Ba2CuAsP (space group Cmc21) | r2SCAN+rVV10 | mean interband ε2 from 800 to 2500 nm 5.9
MnAu3Zn2 (space group P4/mmm) | r²SCAN | mean interband ε2 from 800 to 2500 nm 36
tetragonal ZrCuGaGe (space group P4/nmm, tetragonal) | r²SCAN | mean interband ε2 from 800 to 2500 nm 30
orthorhombic Sc3SbTe2 (space group Immm, orthorhombic) | r2SCAN+rVV10 | mean interband ε2 from 800 to 2500 nm 5.1
orthorhombic TaTe2 (space group Pnma, orthorhombic) | r2SCAN+rVV10 | mean interband ε2 from 800 to 2500 nm 19
orthorhombic Zr2AuC (space group Cmcm, orthorhombic) | r²SCAN | mean interband ε2 from 800 to 2500 nm 30
hexagonal NbRhGa (space group P-62m, hexagonal) | r²SCAN | mean interband ε2 from 800 to 2500 nm 30
monoclinic ScZrMo2C3 (space group Cm, monoclinic) | r²SCAN | mean interband ε2 from 800 to 2500 nm 29
hexagonal CaRhAs (space group P-62m, hexagonal) | r²SCAN | mean interband ε2 from 800 to 2500 nm 19